| Compound | Space group | Theory | Result |
|---|---|---|---|
| NiFe2SiO6 | Pnma, No. 62 | r²SCAN+U | unit cell volume 422.8 Å³; number of formula units Z 4; volume per atom 10.57 Å³ |
| MnIr5Al4 | P4/mmm, No. 123 | MACE-MPA-0 (machine-learned potential) | unit-cell volume (Z = 1) 137.3 Å³ |
| AlB5N4P2 | Cm, No. 8 | GFN1-xTB (tight binding) | cell volume (Z = 2) 272.9 Å³ |
| Ba5Hg2Sb4O2 | C2/m, No. 12 | r²SCAN+rVV10 | volume of the unit cell (Z = 2) 760.0 Å³; volume per atom 29.23 Å³ |
| In3GaAl2N6 | C2, No. 5 | r2SCAN meta-GGA | volume of the unit cell (24 atoms) 310.5 Å³ |
| Cs4TiSe4 | P-43m, No. 215 | PET-OMAD-S (machine-learned potential) | unit cell volume (9 atoms) 352.7 Å³ |
| FeSi-type RhSn | - | HSE06 hybrid DFT | unit cell volume (Z = 4) 135.1 Å³ |
| SnGe2SiO8 | Pmmm, No. 47 | MACE-MPA-0 (machine-learned potential) | unit cell volume 120.3 Å³; number of formula units Z 1; volume per atom 10.03 Å³ |
| tetragonal perovskite BaTiO3 | - | r2SCAN meta-GGA | unit cell volume 64.75 Å³; number of formula units Z 1 |
| Au4TeSeS6 | P1 | r2SCAN meta-GGA | unit cell volume 296.6 Å³; number of atoms in the cell 12 |
| Ca2MgMoH6 | Fm-3m, No. 225 | r2SCAN meta-GGA | cell volume (40 atoms) 421.6 Å³ |
| cinnabar-type HgO | P3121 | rev-vdW-DF2 | unit-cell volume (Z = 3) 101.9 Å³ |